Simulation summary

According to r2SCAN meta-GGA, Y$_{5}$AuZn$_{4}$ in P4/mmm, No. 123 has a mean Bader basin volume (Y) of 17.2 Å³, a mean Bader basin volume (Au) of 31.2 Å³ and a mean Bader basin volume (Zn) of 27.5 Å³.

At the r2SCAN meta-GGA level, Sc$_{5}$ZrN$_{4}$ in C2/m, No. 12 shows a shear modulus of 108 GPa, a Young's modulus of 262 GPa, a Poisson ratio of 0.21, a density of 4.37 g/cm³, a hydrostatic bulk modulus of 149 GPa and a universal anisotropy index of 0.13.